First-principles data

When YZnPO (P4/nmm, No. 129) is calculated with r²SCAN shifted to the HSE06 gap, the long-wavelength refractive index is 2.84, the optical dielectric constant is 8.07, the RI at 589 nm is 3.09, the birefringence Δn at long wavelengths is 0.177, the refractive-index anisotropy at 589 nm is 0.259 and the absorption threshold for vertical transitions at α = 1 μm⁻¹ is 3.19 eV.

We ran r²SCAN+rVV10 shifted to the HSE06 gap on C5H14AsF3O2P2 (P-1, No. 2) and found that its long-wavelength refractive index is 1.63, its optical dielectric constant is 2.66, its RI at 589 nm is 1.65, its birefringence Δn at long wavelengths is 0.037, its refractive-index anisotropy at 589 nm is 0.040 and its Abbe's number is 53.

We ran r²SCAN+rVV10 shifted to the HSE06 gap on RbTaOBr4 (C2, No. 5) and found that its long-wavelength refractive index is 2.05, its optical dielectric constant is 4.21, its RI at 589 nm is 2.16, its birefringence Δn at long wavelengths is 0.151, its refractive-index anisotropy at 589 nm is 0.207 and its Abbe's number is 12.

We ran r²SCAN+U shifted to the HSE06 gap on NaCa2CeO4 (I4/mmm, No. 139) and found that its long-wavelength refractive index is 1.86, its optical dielectric constant is 3.44, its RI at 589 nm is 1.90, its birefringence Δn at long wavelengths is 0.019, its refractive-index anisotropy at 589 nm is 0.029 and its absorption threshold for vertical transitions at α = 1 μm⁻¹ is 2.58 eV.

When TlCuOsCl6 (C2, No. 5) is calculated with r²SCAN+rVV10 shifted to the HSE06 gap, the long-wavelength refractive index is 2.77, the optical dielectric constant is 7.65, the RI at 589 nm is 1.51, the birefringence Δn at long wavelengths is 1.017, the refractive-index anisotropy at 589 nm is 1.219 and the absorption threshold for vertical transitions at α = 1 μm⁻¹ is 0.96 eV.

In the lab, MgAl2(PO4)2(OH)2·8H2O (P-1) shows a refractive index of 1.543 (gordonite, at 589 nm). We ran r²SCAN shifted to the HSE06 gap on gordonite (MgAl2(PO4)2(OH)2·8H2O) and found that its long-wavelength refractive index is 1.53, its optical dielectric constant is 2.34, its RI at 589 nm is 1.54, its birefringence Δn at long wavelengths is 0.019, its refractive-index anisotropy at 589 nm is 0.019 and its Abbe's number is 92.

When LiDyW2O8 (P2/c, No. 13) is calculated with r²SCAN shifted to the HSE06 gap, the long-wavelength refractive index is 2.08, the optical dielectric constant is 4.32, the RI at 589 nm is 2.13, the birefringence Δn at long wavelengths is 0.099, the refractive-index anisotropy at 589 nm is 0.107 and the Abbe's number is 31.

When C12H12N2O2S (P-1) is calculated with r²SCAN+rVV10 shifted to the HSE06 gap, the long-wavelength refractive index is 1.90, the optical dielectric constant is 3.60, the RI at 589 nm is 2.02, the birefringence Δn at long wavelengths is 0.541, the refractive-index anisotropy at 589 nm is 0.729 and the Abbe's number is 7.1.

We ran r²SCAN shifted to the HSE06 gap on KCdAsF6 (P312) and found that its long-wavelength refractive index is 1.55, its optical dielectric constant is 2.41, its RI at 589 nm is 1.58, its birefringence Δn at long wavelengths is 0.045, its refractive-index anisotropy at 589 nm is 0.049 and its Abbe's number is 35.

When K3NaH4 (Cmmm) is calculated with r²SCAN shifted to the HSE06 gap, the long-wavelength refractive index is 1.60, the optical dielectric constant is 2.57, the RI at 589 nm is 1.65, the birefringence Δn at long wavelengths is 0.002, the refractive-index anisotropy at 589 nm is 0.003 and the Abbe's number is 18.

We ran r²SCAN shifted to the HSE06 gap+SOC on BaSr3Te4 (Pm-3m) and found that its long-wavelength refractive index is 2.33, its optical dielectric constant is 5.44, its RI at 589 nm is 2.53, its absorption threshold for vertical transitions at α = 1 μm⁻¹ is 2.68 eV, its computed absorption edge offset above E_g is 0.55 eV and its absorption threshold for vertical transitions at α = 10 μm⁻¹ is 3.19 eV.

When CsCm(SeO4)2 (P-3) is calculated with r²SCAN shifted to the HSE06 gap, the long-wavelength refractive index is 1.63, the optical dielectric constant is 2.67, the RI at 589 nm is 1.65, the birefringence Δn at long wavelengths is 0.023, the refractive-index anisotropy at 589 nm is 0.023 and the Abbe's number is 53.